Calculated properties

beta-Si3N4, defect pair of a hafnium-for-silicon substitution and a magnesium-for-silicon substitution by hybrid DFT (HSE06) -> association energy (Fermi energy at mid-gap, energy released on pairing) 0.05 eV, association energy (neutral pair from neutral constituents, energy released on pairing) 0.47 eV
ordered Hf0.5Zr0.5O2 (Pc), defect pair of an aluminum-for-hafnium substitution and an yttrium-for-zirconium substitution, ordered alloy by DFT (r2SCAN) -> association energy ((Al_Hf–Y_Zr)[2-] formed from Al_Hf[-] + Y_Zr[-], energy released on pairing) -0.03 eV